Zr4Rh5Ir (space group C2/m); r2SCAN meta-GGA; convex hull distance ΔE_hull 18 meV per atom; atomisation energy per atom 6.58 eV per atom; total DOS at the Fermi energy 0.40 per eV per atom; Sommerfeld constant without mass enhancement 9.4 mJ/(mol K²); ρ 10.64 g/cm3; SOC-corrected formation energy -0.864 eV per atom
Ni4YAs2 (space group R-3m); r2SCAN meta-GGA; convex hull distance ΔE_hull 65 meV per atom; atomisation energy per atom 4.66 eV per atom; total DOS at the Fermi energy 0.54 per eV per atom; Sommerfeld constant without mass enhancement 8.89 mJ/(mol K²); ρ 7.89 g/cm3